DFT results

Co₂CaKCl₈ [P1̄, #2] was studied in hybrid DFT (HSE06), where its calculated energy gap equals 0.38 eV.